Simulation summary

According to DFT-HSE06, the H interstitial at the interface between GeO2 and the Ge(001) substrate (incorporated dose: 1.55x10^14 at/cm2) (remark: a nearly equal site gives another shift; an idealized interface; this method failed its lab check) has an energy change on moving the impurity from bulk germanium to the interface of -1.09 eV and an electron potential energy step due to the dopant, GeO2 side minus Ge side of -0.88 eV.